Computed values

Q: What does PBE give for monoclinic SnGeSb4Te8 (P2/m, no. 10)?
A: The conventional cell volume is 436.8 Å³ and the number of atoms in the cell is 14.

Task: estimate the PET-OMat-S (machine-learned potential) result for monoclinic CuZn3O4 (C2/m, no. 12).
Answer: conventional cell volume 165.7 Å³, number of atoms in the cell 16 and volume per atom 10.35 Å³

Q: What does PBE give for Zr4Mo5Mn3 (P63/mmc)?
A: The conventional cell volume (24 atoms) is 408.2 Å³ and the volume per atom is 17.01 Å³.

Q: What does r2SCAN give for tetragonal TaAu4 (I4/mmm, no. 139)?
A: The conventional cell volume (10 atoms) is 174.6 Å³ and the volume per atom is 17.46 Å³.

Q: What does PBEsol give for AgMnO2 (C2/m) (remark: not the ground state)?
A: The conventional cell volume (8 atoms) is 97.55 Å³.

Q: What does r²SCAN+SOC give for hexagonal W4VC5 (P-6m2, no. 187)?
A: The conventional cell volume (Z = 1) is 101.9 Å³ and the volume per atom is 10.19 Å³.

Task: estimate the r²SCAN+D3(BJ) result for orthorhombic Zr4NiPd3Bi4 (Fmm2, no. 42).
Answer: conventional cell volume (48 atoms) 1126 Å³

Task: estimate the r2SCAN result for orthorhombic Hf2WC3 (Immm, no. 71).
Answer: conventional cell volume (12 atoms) 139.3 Å³

Q: What does MACE-MPA-0 (machine-learned potential) give for NiAs-type vanadium(II) sulfide?
A: The conventional cell volume (Z = 2) is 52.96 Å³ and the volume per atom is 13.24 Å³.

Task: estimate the r2SCAN result for Ca2AlTaO6 (P21/c).
Answer: conventional cell volume (Z = 2) 221.0 Å³

Q: What does r2SCAN give for trigonal In2MoO3 (P3, no. 143)?
A: The conventional cell volume is 1120 Å³ and the number of formula units Z is 12.

Task: estimate the WC result for HfZr3O8 (I-42m).
Answer: conventional cell volume 266.1 Å³ and number of atoms in the cell 24

Task: estimate the SevenNet-0 (machine-learned potential) result for orthorhombic ordered K0.25Na0.75I (Cmmm, no. 65).
Answer: conventional cell volume 598.2 Å³ and number of atoms in the cell 16

Q: What does rev-vdW-DF2 give for Li2HgSiS2Se2 (C2)?
A: The conventional cell volume is 359.0 Å³ and the number of atoms in the cell is 16.

Task: estimate the rev-vdW-DF2 result for WPtS4 (P-6m2).
Answer: conventional cell volume 112.2 Å³ and number of atoms in the cell 6

Task: estimate the optB86b-vdW result for CeRu4P12 (Im-3).
Answer: conventional cell volume 525.3 Å³ and number of formula units Z 2

Q: What does r2SCAN give for tetragonal Mg4MnAu5 (P4/mmm, no. 123)?
A: The conventional cell volume (Z = 1) is 173.1 Å³.

Task: estimate the r2SCAN result for hexagonal nitrate of soda (P-62c, no. 190).
Answer: conventional cell volume (10 atoms) 130.7 Å³ and volume per atom 13.07 Å³

Task: estimate the r²SCAN+rVV10 result for monoclinic Si2Sb3 (C2/c, no. 15).
Answer: conventional cell volume 4320 Å³ and number of atoms in the cell 160

Q: What does r2SCAN give for rhombohedral Ba2PtSe (R-3m, no. 166)?
A: The conventional cell volume (hexagonal axes, Z = 3) is 417.4 Å³.

Q: What does r2SCAN give for hexagonal platinum monoboride (P63/mmc, no. 194)?
A: The conventional cell volume is 45.07 Å³ and the number of atoms in the cell is 4.

Q: What does PBE give for monoclinic HfO2 (P21/c)?
A: The conventional cell volume is 141.5 Å³ and the number of atoms in the cell is 12.

Task: estimate the r2SCAN result for CdGa3 (Cmmm).
Answer: conventional cell volume 152.6 Å³ and number of atoms in the cell 8

Task: estimate the RPBE result for orthorhombic Cs2Ba3(P2O7)2 (P212121, no. 19).
Answer: conventional cell volume 1802 Å³ and number of atoms in the cell 92